DFT results

[r2SCAN] yttrium zirconium oxide (Y2Zr5O13) [P1]: net moment = 0.00 μB per atom
[r2SCAN] LiMnAu [P4/nmm]: net moment = 0.00 μB per atom